First-principles data

r²SCAN predicts that TiAl2 (P63/mmc) (remark: doubtful: the average over energy may be far from the value at the Fermi level itself, and can even change the other way) has a DOS near EF (about ±0.4 eV) of 0.436 states/eV per atom. optB88-vdW predicts that a neutral Ta_Ru center (site 2 of 3) in Ti2Ta2Ru3Cu (R3m) (32-atom cell) has a DOS near EF (about ±0.4 eV) of 0.674 states/eV per atom.